DFT results

amorphous B₀.₆N₀.₄:H (5 at.% H, ρ = 3.420 g/cm³) by r2SCAN+rVV10 (remark: a learned potential made the glass; the glass is under strong stress; this method failed its lab check; its conductivities tend to be low) => Allen-Feldman thermal conductivity at 300 K 2.45 W/(m K), heat diffusivity at 300 K 0.984 mm²/s